Ti$_3$MoN$_4$ (space group No. 221); r2SCAN; compression modulus: 312 GPa
cubanite (CuFe$_2$S$_3$) (space group No. 62); r2SCAN+D3 (remark: D3 may have made this false); c$_{33}$: 112 GPa; c$_{44}$: 25.6 GPa; c$_{66}$: 18.8 GPa
Rb$_3$Sc$_3$PaTe$_8$ (space group No. 166); r2SCAN+rVV10; energy above the ground-state hull: 2 meV/atom; crystal binding energy relative to isolated atoms: 4.19 eV per atom; density: 5.03 g/cm³; DFT+SOC formation energy: -1.383 eV per atom
Cs$_2$SrCrI$_6$ (space group No. 12); r2SCAN+U+rVV10 shifted to the HSE06 gap; n (λ = 589 nm, E at 45° to c): 1.88; refractive index n$_b$ at 589 nm: 1.93; refractive index n at 38° from [100] (λ = 589 nm): 1.96
chalcopyrite lithium indium disulfide; evGW0; theoretical bandgap: 4.05 eV [lab value: LiInS2 (orthorhombic, Pna21): band gap = 3.57 eV]
PdP$_2$ (palladium diphosphide) (space group No. 15), (100) surface plane, top layer P, then Pd; r2SCAN; surface energy per unit area: 1.14 J/m²
In$_2$SnMoO$_8$ (space group No. 65); r2SCAN; Pugh ratio (K/G): 2.39; longitudinal wave speed c$_L$: 6.71 km s⁻¹; v$_t$: 3.48 km s⁻¹; average sound velocity: 3.89 km s⁻¹; θ$_D$: 502 K; lower limit of lattice thermal conductivity: 1.4 W/m-K
Rb$_3$La$_2$BiTe$_6$ (space group No. 12); r2SCAN+rVV10; centroid of the occupied Bi 6s PDOS (E$_{VBM}$ = 0): -10.16 eV; 6p orbital population per Bi atom (occupied states): 2.4; 5s orbital population per Te atom (occupied states): 1.8; centroid of the occupied Te 5s PDOS (E$_{VBM}$ = 0): -9.51 eV; 5p orbital population per Te atom (occupied states): 4.8; centroid of the occupied Te 5p PDOS (E$_{VBM}$ = 0): -1.05 eV